Calculated properties

| crystal | space group | system | method | remark | result |
|---|---|---|---|---|---|
| P1 Zn1 | Pbca, #61 | conduction-band electrons | HSE06 with spin–orbit coupling | - | maximum power factor per unit relaxation time (PF/τ) at 300 K 21 ×10¹⁰ W/(m K² s); maximum power factor per unit relaxation time (PF/τ) at 600 K 55 ×10¹⁰ W/(m K² s); maximum power factor per unit relaxation time (PF/τ) at 900 K 93 ×10¹⁰ W/(m K² s) |
| B2 NiAl | Pm-3m | +4.5% shear strain between [001] and [110] | WC | - | DOS within ~0.2 eV of E_F 0.413 states/eV per atom; average v_F 7.051 10⁵ m/s |
| ordered CuIn0.5Ga0.5Se2 | I-42m, #121 | - | r2SCAN | - | Cu–Se nearest-neighbor distance 2.41 Å; Ga–Se nearest-neighbor distance 2.44 Å; In–Se nearest-neighbor distance 2.62 Å |
| WC-type ZrSe | - | - | r2SCAN | - | mass per unit volume 7.022 g/cm3; average distance from each atom to its closest neighbor 2.749 Å; a-axis length 3.580 Å; lattice parameter c 3.625 Å; average nearest-neighbor distance at the 6-coordinate Se site 2.749 Å |
| magnesium oxide (100) grown on silicon carbide (110) [F-43m] | - | - | r²SCAN+rVV10 | - | work of separation 1.85 J m-2; shortest nearest-neighbour distance across the interface 1.74 Å; interface dipole potential -2.40 eV |
| Rb2KCmF6 | P21/c, #14 | - | r2SCAN | - | formation energy relative to the convex hull 33 meV per atom; cohesion energy 4.58 eV/atom; mass per unit volume 4.59 g/cm3; net magnetic moment 7 μB per formula unit; E_form (SOC) -3.435 eV/atom |
| B2 Ba2 S6 Sr1 | C2/m, #12 | conduction-band electrons | r²SCAN with spin–orbit coupling | - | Seebeck coefficient at 300 K and a carrier concentration of 1e+18 cm⁻³ -477 μV/K; Seebeck coefficient at 300 K and a carrier concentration of 1e+19 cm⁻³ -283 μV/K; Seebeck coefficient at 300 K and a carrier concentration of 1e+20 cm⁻³ -125 μV/K; Seebeck coefficient at 300 K and a carrier concentration of 1e+21 cm⁻³ -63 μV/K |
| ordered Na0.5K0.5In0.5Ga0.5F3 | F-43m, #216 | +3% shear strain between [001] and [110] | HSE06 | - | calculated band gap E_g 5.1 eV |
| Ti2GaC MAX phase | P63/mmc, #194 | - | r2SCAN | metallic, and in good metals electrons carry most of the heat | electronic thermal conductivity LσT at 300 K (Wiedemann–Franz) 50 W/m·K; Pugh's ductility index (B/G) 1.27; longitudinal sound velocity 7.57 km s⁻¹; shear sound velocity 4.69 km s⁻¹; average sound velocity 5.17 km s⁻¹; Debye temp. 645 K; κ_ph,min 1.7 W/m·K |
| F6 O1 Sn4 | P212121, #19 | - | r2SCAN | - | elastic modulus c11 26.2 GPa; elastic modulus c12 10.7 GPa; elastic modulus c13 7.6 GPa; elastic modulus c22 21.3 GPa; elastic modulus c23 4.1 GPa; elastic modulus c33 27.6 GPa |
| amorphous Ta0.7In0.3O2.2 on 4H-SiC | - | - | r2SCAN | a learned potential made the glass | volumetric mass density of the gate dielectric 6.714 g/cm3; ε_inf (insulator) 3.794 |
| K3TmSc2O6 | C2/m | - | r2SCAN | 4f levels left out | formation energy relative to the convex hull 7 meV per atom; mass per unit volume 4.60 g/cm3 |